At the G0W0@HSE06 level, Th2N2Te in I4/mmm shows a minimum direct G0W0 band gap (HSE06 starting point) of 2.75 eV and an excess of the smallest direct quasiparticle bandgap over the fundamental one in one-shot GW from HSE06 of 0.17 eV.